1. Mn4GaAl in P-1: r2SCAN meta-GGA vib. entropy (50 K) 12.0 J/(mol K), vib. entropy (100 K) 52.8 J/(mol K), vib. entropy (200 K) 129.0 J/(mol K), vib. entropy (298 K) 183.0 J/(mol K), vib. entropy (600 K) 283.2 J/(mol K), vib. entropy (1000 K) 358.8 J/(mol K)
2. CaCoZn2Ga in P4/mmm: r2SCAN meta-GGA ΔE_hull 149 meV/atom, cohesive energy 2.69 eV per atom, total DOS at the Fermi energy 0.35 per eV per atom, bare electronic specific heat coefficient γ 4.10 mJ/(mol K²), mass density 5.30 g/cc
3. delta′-NbN, at 2.5 GPa: DFT (PBEsol) lowest optical phonon frequency at Γ (imaginary shown as negative) 179.6 1/cm, directionally averaged linear coefficient of thermal expansion (CTE) at 300 K 4.522 ×10⁻⁶ K⁻¹, CTE perpendicular to c at 300 K 5.942 ×10⁻⁶ K⁻¹, CTE ∥ c at 300 K 1.681 ×10⁻⁶ K⁻¹, Gruneisen gamma at 300 K 1.631, heat capacity at 300 K under constant pressure 36.90 J/(mol K) [measured: NbN (cubic, Fm-3m) at ambient pressure: linear thermal expansion coefficient = 10.1 10⁻⁶/K (293 to 1273 K); NbN (fcc, Fm-3m) at ambient pressure: linear thermal expansion coefficient = 10.1 10⁻⁶/K; NbN (phase not stated) at ambient pressure: linear thermal expansion coefficient = 10.1 10⁻⁶/K (293 to 543 K), heat capacity = 38.99 J/(mol K) (298.15 K)]
4. Ca3AuAl3Sn2 in P-62m: r2SCAN meta-GGA ΔE_hull 16 meV/atom, cohesive energy 3.61 eV per atom, total DOS at the Fermi energy 0.17 per eV per atom, bare electronic specific heat coefficient γ 3.60 mJ/(mol K²), mass density 5.09 g/cc, formation enthalpy with spin-orbit coupling -0.628 eV per atom
5. Pd5Cu2Au in I4/mmm: r2SCAN meta-GGA ΔE_hull 19 meV/atom, cohesive energy 4.03 eV per atom, total DOS at the Fermi energy 0.78 per eV per atom, bare electronic specific heat coefficient γ 14.72 mJ/(mol K²), mass density 12.29 g/cc, formation enthalpy with spin-orbit coupling -0.075 eV per atom
6. K2CoBr6 in R-3m: r2SCAN+U+rVV10 ΔE_hull 108 meV/atom, total DOS at the Fermi energy 0.48 per eV per atom, bare electronic specific heat coefficient γ 10.08 mJ/(mol K²), mass density 4.02 g/cc
7. La3SbSe2 in Immm: r2SCAN+rVV10 ΔE_hull 8 meV/atom, cohesive energy 5.50 eV per atom, total DOS at the Fermi energy 0.49 per eV per atom, bare electronic specific heat coefficient γ 6.90 mJ/(mol K²), mass density 6.35 g/cc, formation enthalpy with spin-orbit coupling -2.021 eV per atom
8. Ca2RhSn8 in P4/mmm: r2SCAN meta-GGA ΔE_hull 68 meV/atom, cohesive energy 3.59 eV per atom, total DOS at the Fermi energy 0.25 per eV per atom, bare electronic specific heat coefficient γ 6.6 mJ/(mol K²), mass density 6.81 g/cc, formation enthalpy with spin-orbit coupling -0.341 eV per atom
9. Gd2OS2 in P2_1/c: r2SCAN meta-GGA vib. entropy (50 K) 14.0 J/(mol K), vib. entropy (100 K) 46.0 J/(mol K), vib. entropy (200 K) 104.0 J/(mol K), vib. entropy (298 K) 146.5 J/(mol K), vib. entropy (600 K) 228.5 J/(mol K), vib. entropy (1000 K) 291.0 J/(mol K)
10. Hf2S in P63/mmc: PET-OMAD-S (machine-learned potential) lowest optical phonon frequency at Γ (imaginary shown as negative) 69.97 1/cm, directionally averaged linear coefficient of thermal expansion (CTE) at 300 K 8.195 ×10⁻⁶ K⁻¹, CTE perpendicular to c at 300 K 5.901 ×10⁻⁶ K⁻¹, CTE ∥ c at 300 K 12.78 ×10⁻⁶ K⁻¹, Gruneisen gamma at 300 K 1.464, heat capacity at 300 K under constant pressure 70.56 J/(mol K)
11. Fe3Ti2Si in P-3m1: DFT (PBEsol) (remark: doubtful: differences from other cells or methods may come from unequal k-meshes, smearings or other settings) S(298.15 K) 124.14 J/(mol K)
12. (110) Mg2TiAu3 surface in P4/mmm, 8.9 Å film: PBEsol+DMFT γ 21.576 mJ/(mol K²)
13. Ta2CoNiIr2Zn2 in P-4m2: r2SCAN meta-GGA ΔE_hull 19 meV/atom, cohesive energy 5.74 eV per atom, total DOS at the Fermi energy 0.44 per eV per atom, bare electronic specific heat coefficient γ 8.40 mJ/(mol K²), mass density 14.65 g/cc, formation enthalpy with spin-orbit coupling -0.434 eV per atom
14. Cs2NaMnF6 in C2/m: r2SCAN+U vib. entropy (50 K) 42 J/(mol K), vib. entropy (100 K) 113 J/(mol K), vib. entropy (200 K) 232 J/(mol K), vib. entropy (298 K) 316 J/(mol K), vib. entropy (600 K) 480 J/(mol K), vib. entropy (1000 K) 605 J/(mol K)
15. ordered AlZr0.5Ti0.5 in P4mm: PBEsol+DMFT γ 4.794 mJ/(mol K²)
16. Se0.42As0.4Ge0.18 glass: r2SCAN+rVV10 (remark: a learned potential made the glass) vibrational entropy at 300 K 4.73 k_B per atom, ZPVE 28.2 meV/atom
17. Mg4TaPt5 in P4/mmm: r2SCAN meta-GGA ΔE_hull 11 meV/atom, cohesive energy 5.18 eV per atom, total DOS at the Fermi energy 0.34 per eV per atom, bare electronic specific heat coefficient γ 7.9 mJ/(mol K²), mass density 13.33 g/cc, formation enthalpy with spin-orbit coupling -0.825 eV per atom
18. Pd3CuAl in Cmcm: r2SCAN meta-GGA ΔE_hull 3 meV/atom, cohesive energy 4.52 eV per atom, total DOS at the Fermi energy 0.27 per eV per atom, bare electronic specific heat coefficient γ 3.15 mJ/(mol K²), mass density 9.84 g/cc
19. Cs3OCl in Pnma: r2SCAN+rVV10 vib. entropy (50 K) 57.0 J/(mol K), vib. entropy (100 K) 119.0 J/(mol K), vib. entropy (200 K) 196.0 J/(mol K), vib. entropy (298 K) 244.0 J/(mol K), vib. entropy (600 K) 330.0 J/(mol K), vib. entropy (1000 K) 393.0 J/(mol K)
20. Ag7CuI8 in F-43m, element: Ag: r2SCAN+rVV10, harmonic ratio of the frequencies just above and just below the lowest phonon gap in r2SCAN (1 for a gapless spectrum) 1.08, ZPVE (r²SCAN) 14.8 meV/atom, entropy of lattice vibrations at 298 K at the r2SCAN level 883 J/(mol K), mean vibration frequency of silver atoms with the r²SCAN meta-GGA 69 1/cm, r²SCAN average force constant of silver 41 N/m, square root of the one-axis MSD of silver atoms at 0 K calculated with the r²SCAN functional 0.0647 angstrom
21. RbPd2O3 in R-3m: r2SCAN meta-GGA vib. entropy (50 K) 16.2 J/(mol K), vib. entropy (100 K) 45.6 J/(mol K), vib. entropy (200 K) 98.4 J/(mol K), vib. entropy (298 K) 141.6 J/(mol K), vib. entropy (600 K) 234.0 J/(mol K), vib. entropy (1000 K) 307.2 J/(mol K)
22. SrMgPtZn2 in Imm2: r2SCAN meta-GGA ΔE_hull 47 meV/atom, cohesive energy 2.95 eV per atom, total DOS at the Fermi energy 0.41 per eV per atom, bare electronic specific heat coefficient γ 4.90 mJ/(mol K²), mass density 6.87 g/cc, formation enthalpy with spin-orbit coupling -0.505 eV per atom
23. Cu2SnF8 in C2/m: r2SCAN meta-GGA vib. entropy (50 K) 26 J/(mol K), vib. entropy (100 K) 84 J/(mol K), vib. entropy (200 K) 194 J/(mol K), vib. entropy (298 K) 279 J/(mol K), vib. entropy (600 K) 453 J/(mol K), vib. entropy (1000 K) 590 J/(mol K)
24. ordered LaCuGe0.5Si0.5 in P-6m2: r2SCAN meta-GGA ΔE_hull 2 meV/atom, cohesive energy 4.74 eV per atom, total DOS at the Fermi energy 0.24 per eV per atom, bare electronic specific heat coefficient γ 1.71 mJ/(mol K²), mass density 6.42 g/cc
25. Pd3Pt12Ga in P4/mmm: r2SCAN meta-GGA ΔE_hull 8 meV/atom, cohesive energy 5.34 eV per atom, total DOS at the Fermi energy 1.34 per eV per atom, bare electronic specific heat coefficient γ 50.7 mJ/(mol K²), mass density 18.76 g/cc, formation enthalpy with spin-orbit coupling -0.127 eV per atom
26. RhSnSb in P2_1/c: r2SCAN meta-GGA ΔE_hull 69 meV/atom, cohesive energy 4.14 eV per atom, total DOS at the Fermi energy 0.48 per eV per atom, bare electronic specific heat coefficient γ 3.42 mJ/(mol K²), mass density 8.75 g/cc, formation enthalpy with spin-orbit coupling -0.384 eV per atom
27. CaSc3Au4 in R-3m: r2SCAN meta-GGA ΔE_hull 35 meV/atom, cohesive energy 4.31 eV per atom, total DOS at the Fermi energy 0.53 per eV per atom, bare electronic specific heat coefficient γ 10.08 mJ/(mol K²), mass density 9.84 g/cc, formation enthalpy with spin-orbit coupling -0.855 eV per atom
28. AlOF in Pnma: r2SCAN meta-GGA vib. entropy (50 K) 1.2 J/(mol K), vib. entropy (100 K) 7.2 J/(mol K), vib. entropy (200 K) 24.9 J/(mol K), vib. entropy (298 K) 42.6 J/(mol K), vib. entropy (600 K) 84.6 J/(mol K), vib. entropy (1000 K) 120.0 J/(mol K)
29. Mg3Pd3Ga in R-3m: r2SCAN meta-GGA ΔE_hull 59 meV/atom, cohesive energy 3.51 eV per atom, total DOS at the Fermi energy 0.44 per eV per atom, bare electronic specific heat coefficient γ 7.21 mJ/(mol K²), mass density 6.41 g/cc
30. LuPo in Fm-3m: r2SCAN+rVV10 ΔE_hull 173 meV/atom, cohesive energy 4.34 eV per atom, total DOS at the Fermi energy 0.67 per eV per atom, bare electronic specific heat coefficient γ 3.14 mJ/(mol K²), mass density 10.85 g/cc, formation enthalpy with spin-orbit coupling -0.705 eV per atom
31. B2 YIr in Pm-3m: r2SCAN meta-GGA vib. entropy (50 K) 9.4 J/(mol K), vib. entropy (100 K) 29.6 J/(mol K), vib. entropy (200 K) 59.0 J/(mol K), vib. entropy (298 K) 77.8 J/(mol K), vib. entropy (600 K) 112.0 J/(mol K), vib. entropy (1000 K) 137.4 J/(mol K)
32. CoNiW2P4 in P-3m1: PBEsol+DMFT γ 7.488 mJ/(mol K²)